Formula & Space group & Functional & Result \\
\hline
Y2MgAl3 & #194 & r²SCAN & yttrium electric field gradient (Vzz) 3.75 ×10²¹ V/m²; asymmetry parameter of the electric field gradient at Y 0.00; magnesium electric field gradient (Vzz) 0.51 ×10²¹ V/m²; asymmetry parameter of the electric field gradient at Mg 0.00; magnitude of e²qQ/h at the Mg site 2.44 MHz; highest zero-field quadrupole resonance frequency of the Mg nuclei 0.732 MHz \\
ordered RbI0.5Cl0.5 & #166 & r²SCAN+rVV10 & rubidium electric field gradient (Vzz) 0.28 ×10²¹ V/m²; asymmetry parameter of the electric field gradient at Rb 0.00; magnitude of e²qQ/h at the Rb site 0.905 MHz; highest zero-field quadrupole resonance frequency of the Rb nuclei 0.452 MHz; iodine electric field gradient (Vzz) 4.42 ×10²¹ V/m²; asymmetry parameter of the electric field gradient at I 0.00 \\
SrBi3CuS6 & Pmc21 & r²SCAN & strontium electric field gradient (Vzz) 2.66 ×10²¹ V/m²; asymmetry parameter of the electric field gradient at Sr 0.60; magnitude of e²qQ/h at the Sr site 19.6 MHz; highest zero-field quadrupole resonance frequency of the Sr nuclei 3.17 MHz; copper electric field gradient (Vzz) 4.38 ×10²¹ V/m²; asymmetry parameter of the electric field gradient at Cu 0.06 \\
Cu2AlS3 & #9 & r²SCAN & aluminum electric field gradient (Vzz) -0.85 ×10²¹ V/m²; asymmetry parameter of the electric field gradient at Al 0.83; magnitude of e²qQ/h at the Al site 3.01 MHz; highest zero-field quadrupole resonance frequency of the Al nuclei 0.819 MHz \\
Y2RhPt5 & #55 & r²SCAN & yttrium electric field gradient (Vzz) -0.61 ×10²¹ V/m²; asymmetry parameter of the electric field gradient at Y 0.13; asymmetry parameter of the electric field gradient at Rh 0.07 \\
YRu2P2 & #139 & r²SCAN & phosphorus electric field gradient (Vzz) 4.01 ×10²¹ V/m²; asymmetry parameter of the electric field gradient at P 0.00 \\
K2Tl2Te2S & #12 & r²SCAN+rVV10 & potassium electric field gradient (Vzz) 2.37 ×10²¹ V/m²; asymmetry parameter of the electric field gradient at K 0.31; magnitude of e²qQ/h at the K site 3.46 MHz; highest zero-field quadrupole resonance frequency of the K nuclei 1.76 MHz; thallium electric field gradient (Vzz) -18.4 ×10²¹ V/m²; asymmetry parameter of the electric field gradient at Tl 0.97 \\
LaNiAs & #194 & r²SCAN & lanthanum electric field gradient (Vzz) -4.33 ×10²¹ V/m²; asymmetry parameter of the electric field gradient at La 0.00; magnitude of e²qQ/h at the La site 21.6 MHz; highest zero-field quadrupole resonance frequency of the La nuclei 4.62 MHz; nickel electric field gradient (Vzz) 7.34 ×10²¹ V/m²; asymmetry parameter of the electric field gradient at Ni 0.00 \\
ZnNi9O10 & P-1 & r²SCAN+U & zinc electric field gradient (Vzz) -0.082 ×10²¹ V/m²; asymmetry parameter of the electric field gradient at Zn 0.52; magnitude of e²qQ/h at the Zn site 0.241 MHz; highest zero-field quadrupole resonance frequency of the Zn nuclei 0.069 MHz \\
Ra2CoReO6 & #225 & r²SCAN+U & radium electric field gradient (Vzz) -4.88 ×10²¹ V/m²; asymmetry parameter of the electric field gradient at Ra 0.00; cobalt electric field gradient (Vzz) 8.11 ×10²¹ V/m²; asymmetry parameter of the electric field gradient at Co 0.00; magnitude of e²qQ/h at the Co site 82.4 MHz; highest zero-field quadrupole resonance frequency of the Co nuclei 17.6 MHz \\
CsAgRu2O8 & #148 & r²SCAN & cesium electric field gradient (Vzz) 3.13 ×10²¹ V/m²; asymmetry parameter of the electric field gradient at Cs 0.00; magnitude of e²qQ/h at the Cs site 0.260 MHz; highest zero-field quadrupole resonance frequency of the Cs nuclei 0.056 MHz; silver electric field gradient (Vzz) 0.64 ×10²¹ V/m²; asymmetry parameter of the electric field gradient at Ag 0.00 \\
bismuth metaphosphate & #14 & r²SCAN & bismuth electric field gradient (Vzz) -17.0 ×10²¹ V/m²; asymmetry parameter of the electric field gradient at Bi 0.71; magnitude of e²qQ/h at the Bi site 173 MHz; highest zero-field quadrupole resonance frequency of the Bi nuclei 27.6 MHz \\
Ba3NiO5 & #140 & r²SCAN+U & nickel electric field gradient (Vzz) 4.23 ×10²¹ V/m²; asymmetry parameter of the electric field gradient at Ni 0.04; magnitude of e²qQ/h at the Ni site 16.6 MHz; highest zero-field quadrupole resonance frequency of the Ni nuclei 8.28 MHz \\
Tl4N2Br5 & #12 & r²SCAN+rVV10 & nitrogen electric field gradient (Vzz) -11.0 ×10²¹ V/m²; asymmetry parameter of the electric field gradient at N 0.01; magnitude of e²qQ/h at the N site 5.46 MHz; highest zero-field quadrupole resonance frequency of the N nuclei 4.10 MHz \\
InSb3Se6 & #11 & r²SCAN+rVV10 & indium electric field gradient (Vzz) -4.58 ×10²¹ V/m²; asymmetry parameter of the electric field gradient at In 0.58; magnitude of e²qQ/h at the In site 85.5 MHz; highest zero-field quadrupole resonance frequency of the In nuclei 13.8 MHz \\
Ba2Sc2Sn2O & #139 & r²SCAN & barium electric field gradient (Vzz) 4.82 ×10²¹ V/m²; asymmetry parameter of the electric field gradient at Ba 0.00; magnitude of e²qQ/h at the Ba site 27.5 MHz; highest zero-field quadrupole resonance frequency of the Ba nuclei 13.8 MHz; scandium electric field gradient (Vzz) 0.48 ×10²¹ V/m²; asymmetry parameter of the electric field gradient at Sc 0.84 \\